Computed values

At the DFT-r2SCAN level, SrSO$_{4}$ in P2$_{1}$/c shows a highest phonon frequency of 1242 cm-1, a highest longitudinal phonon frequency at gamma of 1242 cm-1, a mean phonon frequency of 472 cm-1, a Debye temperature of the mean phonon frequency of 906 K, a widest phonon gap of 329 cm-1 and a zero point energy of 87.9 meV/atom.
At the DFT-r2SCAN level, Ca$_{3}$ZnON$_{2}$ in P4/mmm shows a highest phonon frequency of 767 cm-1, a highest longitudinal phonon frequency at gamma of 767 cm-1, a mean phonon frequency of 292 cm-1, a Debye temperature of the mean phonon frequency of 561 K, a widest phonon gap of 58 cm-1 and a zero point energy of 54.4 meV/atom.